DFT results

tetragonal CaLa2Mg5 (I4/mmm) | r2SCAN | on-site magnetic moment m_La 0.10 μ_B
cryolite-type sodium hexafluorochromate(III) | r2SCAN+U | on-site magnetic moment m_Cr 2.41 μ_B
monoclinic Cl8InNpPb2 (P2/m) | r2SCAN+U | on-site magnetic moment m_Np 3.70 μ_B
tetragonal Ag3F8Np (I4/mmm) | r2SCAN+U | on-site magnetic moment m_Np 2.49 μ_B | on-site magnetic moment m_F -0.03 μ_B
orthorhombic Cl3EuTl (Cmcm) | r2SCAN+rVV10 | on-site magnetic moment m_Eu 6.84 μ_B
monoclinic MnO15P5 (P21/m) | r2SCAN+U+rVV10 | on-site magnetic moment m_Mn 2.53 μ_B
monoclinic Ag3Cl6Mn (P21/c) | r2SCAN+U | on-site magnetic moment m_Mn 4.35 μ_B
monoclinic LiNaO3Pu (P21/m) | r2SCAN | on-site magnetic moment m_Pu 3.45 μ_B
orthorhombic CeMgS3Tl (Pnma) | r2SCAN+rVV10 | on-site magnetic moment m_Ce 0.99 μ_B
tetragonal CrO6VZr (P42nm) | r2SCAN+U | on-site magnetic moment m_Cr 2.33 μ_B | on-site magnetic moment m_V 0.19 μ_B
cubic Cd3F12K4Na (Im-3m) | r2SCAN | on-site magnetic moment m_Cd 0.09 μ_B
monoclinic Bi12MnO20 (C2) | r2SCAN+U | on-site magnetic moment m_Mn 2.37 μ_B